DFT results

[MACE-MPA-0 (machine-learned potential)] Sr5Au4Ge (space group P4/mmm, no. 123): volume of the unit cell (Z = 1) = 287.3 Å³
[r2SCAN] Li7Pt2 (space group P-3m1, no. 164): unit cell volume = 126.6 Å³, number of formula units Z = 1
[r2SCAN+rVV10] K2BeGeTe4 (space group I-42m, no. 121): unit-cell volume = 483.8 Å³, number of formula units Z = 2, volume per atom = 30.24 Å³
[BEEF-vdW] Sc3In3HfSe8 (space group R-3m): conventional cell volume (hexagonal axes) = 1255 Å³, number of formula units Z = 3
[r2SCAN+rVV10] La2SbTe3 (space group P4/nmm, no. 129): cell volume V (Z = 2) = 377.4 Å³
[r2SCAN+U] Mn2FeWO6 (space group P1): unit cell volume (Z = 1) = 113.3 Å³
[HSE06] Sc3Co6CdIn2 (space group C2/m, no. 12): cell volume (24 atoms) = 348.9 Å³
[MACE-MPA-0 (machine-learned potential)] InAl4As4Sb (space group Imm2, no. 44): cell volume = 513.7 Å³, number of formula units Z = 2
[rigid-ion Morse (force field)] 2H-ScCuO2 (space group P63/mmc, no. 194): unit cell volume = 101.8 Å³, number of formula units Z = 2
[PBEsol] Mn3Fe6SiGe2 (space group Immm): unit cell volume = 261.0 Å³, number of atoms in the cell = 24, volume per atom = 10.88 Å³
[LDA] HfZrBr8 (space group P2, no. 3): unit cell volume = 277.5 Å³, number of formula units Z = 1
[PBEsol] La8Bi2Te4SeS (space group C2/m, no. 12): unit-cell volume = 1012 Å³, number of atoms in the cell = 32, volume per atom = 31.63 Å³